Simulation summary

Crystal  Symmetry  Case  Theory  Remark  Result
KScO2  R-3m  (0001) face, top layer half a layer of K, then O  r²SCAN  The ionisation energy lies outside the usual range, so it may be wrong; The electron affinity lies outside the usual range, so it may be wrong  surface energy 0.89 J/m2
La6CoRu2Au  R3  -  r²SCAN  -  principal EFG component V_zz at the Co site -3.22 ×10²¹ V/m²; Co quadrupolar asymmetry parameter η_Q 0.00; absolute value of the nuclear quadrupole coupling constant of cobalt 32.7 MHz; position of the highest-frequency peak in the cobalt NQR spectrum 7.00 MHz
BaCoSi2  -  film with its surfaces parallel to the (100) planes, ca. 10 Å thick, in the ordered crystal's own setting  HISS  -  workfunction 3.01 eV
HfRuAl3  Pm-3m  -  r²SCAN  -  absolute value of the nuclear quadrupole coupling constant of ruthenium 31.1 MHz; position of the highest-frequency peak in the ruthenium NQR spectrum 9.32 MHz
LaScMg2  P4/mmm  -  r²SCAN  -  calculated band-gap energy 0.00 eV
Na3Mn2SbO6  C2/m  -  r2SCAN+U  -  max. atomic moment 4.26 μ_B; saturation magnetic polarisation J_s 0.00 T; ferromagnetic stabilization energy relative to the lowest competing magnetic order -19 meV per magnetic atom
Ca2GaGe2  P4/mbm  -  r²SCAN  -  interband part of Im ε(ω) at a photon energy of 0.5 eV 37; interband part of Im ε(ω) at a photon energy of 0.75 eV 35; interband part of Im ε(ω) at a photon energy of 1 eV 33; interband part of Im ε(ω) at a photon energy of 1.25 eV 28; interband part of Im ε(ω) at a photon energy of 1.5 eV 25; interband part of Im ε(ω) at a photon energy of 2 eV 17
Ba2Au3ZnGa4  P-4m2  -  r²SCAN  -  interband part of Im ε(ω) at a photon energy of 0.5 eV 58; interband part of Im ε(ω) at a photon energy of 0.75 eV 27; interband part of Im ε(ω) at a photon energy of 1 eV 23; interband part of Im ε(ω) at a photon energy of 1.25 eV 24; interband part of Im ε(ω) at a photon energy of 1.5 eV 25; interband part of Im ε(ω) at a photon energy of 2 eV 20
CaZn2P2  P-3m1  -  r2SCAN + SOC  The undoped crystal's own electrons and holes change the coefficient by 10 μV/K or more up to 10¹⁸ per cm³ at 900 K, and the second set's often at heavier doping and lower temperature too. Those values hang on the gap, and on giving electrons and holes the same relaxation time. r2SCAN usually makes a gap too narrow. HSE06 gives these bands a gap of 1.51 eV  Seebeck tensor component S_aa at 600 K without doping -260 μV/K; Seebeck tensor component S_aa at 900 K without doping -213 μV/K; intrinsic Seebeck coefficient along the c axis at 600 K 493 μV/K; intrinsic Seebeck coefficient along the c axis at 900 K 429 μV/K
Co3Ni  Pm-3n  double counting: fixed, bands: r2scan, kelvin: 600  r2SCAN+DMFT at 600 K with a fixed double counting, paramagnetic  -  DMFT-calculated electronic gap of the paramagnet 0.0 eV; maximum single-axis long-lived local moment of the paramagnetic phase from DMFT 0.90 μ_B; max. local √⟨m_z²⟩ (DMFT) 1.62 μ_B
TlScSiS4  P21/m  -  r²SCAN  -  electron effective mass along a direction 16° from [100] 0.95 mₑ; electron effective mass along b 1.1 mₑ; conduction-band effective mass at 16° from the normal to the (001) plane 4.6 mₑ
Li2Sn(OH)6·2H2O  P21/c  -  r²SCAN  -  electron DOS effective mass 0.52 mₑ; conduction band effective density of states N_c at 300 K 9.3e+18 cm^-3; energy offset of the second conduction band from the first 1.23 eV; effective hole mass 15 mₑ; valence-band density-of-states effective mass 15 mₑ; N_V (300 K) 1.5e+21 cm^-3
Zr6ZnS2  Pnnm  -  r²SCAN  -  electron occupation of the 4d subshell per zirconium atom 3.2; occupied Zr 4d band center relative to the Fermi level -1.67 eV; electron occupation of the 3d subshell per zinc atom 9.9; occupied Zn 3d band center relative to the Fermi level -7.13 eV; electron occupation of the 3p subshell per sulfur atom 4.5; occupied S 3p band center relative to the Fermi level -5.71 eV
SrZn(AsO4)(OH)  P212121  -  r²SCAN  -  principal EFG component V_zz at the As site 2.47 ×10²¹ V/m²; As quadrupolar asymmetry parameter η_Q 0.85; absolute value of the nuclear quadrupole coupling constant of arsenic 18.6 MHz; position of the highest-frequency peak in the arsenic NQR spectrum 10.4 MHz
SrAgBeF5  Cmcm  -  r²SCAN  -  cell volume per atom 15.4 Å³ per atom
spinel ZnIn2O4  Fd-3m  neutral Zn vacancy, Zn-rich  r²SCAN  -  defect formation energy without geometry optimisation 7.91 eV; variation of the total magnetic moment 2 μ_B
Sr3MgAl8  R3m  -  r²SCAN  -  reflectivity at 450 nm 63 %; reflectivity at 550 nm 63 %; reflectivity at 633 nm 64 %; reflectivity at 650 nm 65 %
CaMg2In9  P4/mmm  -  r²SCAN  -  bulk modulus B_0 44 GPa
CaPb2O3  Pnma  -  HSE06  -  calculated min. direct gap 2.67 eV
Pb4P2IBr  P2/m  fixed Ba4P2IBr cell  LC-ωPBE  -  calculated band-gap energy 4.09 eV
Cs2KMn(CN)6  P21/c  -  r²SCAN  -  E(VB) − E(VB−1) in the spin channel of the valence-band maximum 0.00 eV; energy separation between the spin-up and spin-down valence-band maxima 1.12 eV
NaPt(SO4)2  C2/m  -  r²SCAN  -  Neel temperature 8.9 K; mean-field transition temperature T_MF 26 K; Θ_CW -39 K; energy span of the magnon dispersion 17 meV; largest spin-wave velocity 11 km/s; lowest magnon velocity 0.38 km/s
SrRh2(P2O7)2  P-1  holes  HSE06 + SOC  -  maximum power factor divided by relaxation time at 300 K 9.1 ×10¹⁰ W/(m K² s); maximum power factor divided by relaxation time at 600 K 12 ×10¹⁰ W/(m K² s); maximum power factor divided by relaxation time at 900 K 13 ×10¹⁰ W/(m K² s)
TaAgAl2  P4/mmm  -  r²SCAN  -  C11 241 GPa; C12 109 GPa; C13 99.1 GPa; C33 225 GPa; C44 79.1 GPa; C66 108 GPa
CuInTeS  I212121  -  r²SCAN  -  shear modulus 23 GPa; Young modulus 62 GPa
Rh4Co5  I4/mmm  -  PET-OMat-S (machine-learned potential)  -  elastic tensor component C44 146.5 GPa; Voigt-Reuss-Hill Poisson ratio ν_VRH 0.114; longitudinal wave velocity of the polycrystalline aggregate 4.769 km/s; polycrystalline transverse sound velocity 3.147 km/s; Debye temperature Θ_D from the average sound velocity 443.6 K
PdGaAl  I4mm  Zn substituting for Ga, 1 in 9  PBEsol  -  energy of substitution -0.17 eV
MgAgInSn  Cm  -  r²SCAN  -  principal EFG component V_zz at the Mg site -0.67 ×10²¹ V/m²; Mg quadrupolar asymmetry parameter η_Q 0.18; absolute value of the nuclear quadrupole coupling constant of magnesium 3.20 MHz; position of the highest-frequency peak in the magnesium NQR spectrum 0.955 MHz; principal EFG component V_zz at the Ag site -2.05 ×10²¹ V/m²; Ag quadrupolar asymmetry parameter η_Q 0.26
C8H8BF2LiN2O4  P21/m  -  r2SCAN+rVV10  -  hole effective mass at 8° from [10−1] 14 mₑ; hole effective mass at 9° from [101] 42 mₑ
GdIr2Ga2  I4/mmm  under uniaxial strain of +2% in the [001] direction  HSE06  -  cell volume per atom 18.1 Å³ per atom
UAuGa  P63/mmc  -  r²SCAN  -  ρλ along the worst axis 49.9 ×10⁻¹⁶ Ω m²
ScB  R-3m  -  r2SCAN+rVV10  -  cell volume per atom 13.7 Å³ per atom